Computed values

1. monoclinic MoTiRu2Si4 (#6): DFT-PBEsol formation energy -0.51 eV per atom
2. monoclinic LaCa2BaTe4 (#10): r2SCAN+rVV10 formation energy -1.90 eV per atom
3. triclinic C10H8AgN2O10V4 (#2): r2SCAN+rVV10 formation energy -0.99 eV per atom
4. monoclinic cobalt(II) niobate (CoNb2O6) (#12): DFT-PBEsol formation energy -2.19 eV per atom